Simulation summary

* GaSb/In0.8125Al0.1875As0.75Sb0.25 on GaSb(001): HSE06 + SOC conduction band offset ΔE_c (positive if lower in GaSb) -0.614 eV, valence band offset ΔE_v (positive if lower in In0.8125Al0.1875As0.75Sb0.25) 0.458 eV, calculated bandgap of GaSb 0.589 eV, calculated bandgap of In0.8125Al0.1875As0.75Sb0.25 0.434 eV
* PtSe2 (0001)/AlGaN2 (110) [wurtzite (10-10)]: r2SCAN+rVV10 minimum interfacial distance 2.56 Å, interface dipole barrier -0.0347 eV
* niobium oxynitride in C2/m: r2SCAN energy above the convex hull 84 meV per atom, atomisation energy per atom 6.59 eV per atom, mass density 5.07 g/cm³
* strontium gallium phosphide SrGa2P2 in P2/m, temperature: 900, bands: hse06, carriers: holes, doping: 19: phonons at Γ and the response to a field (r2SCAN) low-frequency dielectric constant used as input to AMSET 16.2, effective polar-mode energy E_po 32 meV
* ZnGa3Al12 intermetallic in P4/mmm, In at the Al position (In_Al) (site 3 of 5), 1-in-24 replacement: r2SCAN a-axis length 3.975 Å, lattice parameter c 16.61 Å, mean dopant–neighbour distance over the 12 closest atoms 2.917 Å, relative change in mean atomic volume 2.148 %
* La12Ni6In intermetallic in Im-3: r2SCAN shortest Ni–Ni bond length 2.56 Å, minimum lanthanum–nickel bond distance d_min 2.76 Å, minimum lanthanum–indium bond distance d_min 3.69 Å
* manganese hafnium selenide Mn2HfSe4 in P4_122: r2SCAN minimum manganese–selenium bond distance d_min 2.50 Å, minimum hafnium–selenium bond distance d_min 2.62 Å
* Ag7Au5 intermetallic in C2/m: r2SCAN atomic volume 17.5 Å³/atom
* Ag2ReCl6 in R-3: r2SCAN+rVV10 electron effective mass in the ab plane 2.6 m_0, electron effective mass along c 2.8 m_0
* Ca6Al2NF in Fm-3m: r2SCAN EFG V_zz (F) 0.00 ×10²¹ V/m²
* Ag2Sc2Te3Se in Pc, on the lattice of Ag2In2Te3Se: r2SCAN0 calculated VBM–CBM gap 3.26 eV
* cesium lanthanum gadolinium oxide Cs2LaGdO4 in P-3m1: r2SCAN energy above the convex hull 16 meV per atom, atomisation energy per atom 5.37 eV per atom, mass density 6.46 g/cm³
* strontium rhodium oxide SrRh2O6 in P-31m: r2SCAN energy above the convex hull 34 meV per atom, atomisation energy per atom 4.62 eV per atom, mass density 5.21 g/cm³
* Mg2In intermetallic in P-62m: vdW-DF2 ΔH_f -0.03 eV per atom
* IrRb2Cl4F2 in C2/m: r2SCAN+rVV10 J_s 0.054 T
* C14H34B18CoOS4 in P1: r2SCAN+rVV10 number of 3d electrons per cobalt atom in filled states 7.7, normalized first moment of the occupied Co 3d projected density of states about the VBM -2.20 eV, number of 1s electrons per hydrogen atom in filled states 0.8, normalized first moment of the occupied H 1s projected density of states about the VBM -5.25 eV, number of 2p electrons per boron atom in filled states 2.2, normalized first moment of the occupied B 2p projected density of states about the VBM -4.44 eV
* Sc2Zn17 intermetallic in R-3m: r2SCAN imaginary part of the interband dielectric function at 0.5 eV 106, imaginary part of the interband dielectric function at 0.75 eV 73, imaginary part of the interband dielectric function at 1 eV 39, imaginary part of the interband dielectric function at 1.25 eV 26, imaginary part of the interband dielectric function at 1.5 eV 28, imaginary part of the interband dielectric function at 2 eV 26
* CsTaP2O8 in C2/m: r2SCAN conduction-band density-of-states effective mass 2.2 m_0, N_c at 300 K 8.3e+19 cm⁻³, gap to the next-higher conduction band 0.14 eV, effective mass of holes 5.9 m_0, valence band DOS mass 8.5 m_0, valence band effective density of states N_v at 300 K 6.2e+20 cm⁻³
* Tc2LaSi2B in P4/mmm: r2SCAN unscreened intraband plasma energy 2.22 eV, smallest principal Drude plasma energy ħω_p 2.02 eV, energy of the lowest plasmon mode 16.48 eV, absorptance averaged over the solar spectrum in the opaque limit 48 %, visible light transmittance of a 10 nm film 31 %, width of the hyperbolic region 0.00 eV
* Zr6FeIn2 in P-62m: r2SCAN EFG V_zz (Fe) 7.47 ×10²¹ V/m², quadrupole asymmetry parameter for iron 0.03, EFG V_zz (In) 16.1 ×10²¹ V/m², quadrupole asymmetry parameter for indium 0.00, In NQCC (absolute value) 301 MHz, In NQR frequency ν_NQR (highest line) 50.2 MHz
* Sr5Tl3 intermetallic in I4/mcm: r2SCAN Fermi-level DOS including spin-orbit effects 0.85 per eV per atom
* ordered CaMg2Te1.5S1.5 in C2/m: r2SCAN orientationally averaged effective hole mass (harmonic average) 0.438 m_0, Voigt–Reuss–Hill shear modulus 28.71 GPa, modulus of elasticity (Hill average) 71.37 GPa, ω_max(Γ) of the simulation cell 320.2 cm^-1, ΔE_mix vs. P-3m1 CaMg2S3 and P-3m1 CaMg2Te3 88.15 meV per atom, Poisson's ratio ν_H in the Hill approximation 0.243
* erbium rhenium carbide Er2ReC2 in Pnma: r2SCAN number of 5d electrons per erbium atom in filled states 2.0, number of 5d electrons per rhenium atom in filled states 5.6, occupied Re 5d band centre relative to E_F -3.30 eV, number of 2p electrons per carbon atom in filled states 3.3, occupied C 2p band centre relative to E_F -3.48 eV
* Co5Ag3 intermetallic in P1, Au at the Ag position (Au_Ag) (next to 6 Ag and 6 Co), 1-in-12 replacement: PBEsol density of states within about 0.4 eV of the Fermi energy 1.111 states/eV per atom, spin polarization around the Fermi energy -72.01 %, net spin magnetic moment per cell 33.78 Bohr magnetons, highest spin moment of any atom 1.756 Bohr magnetons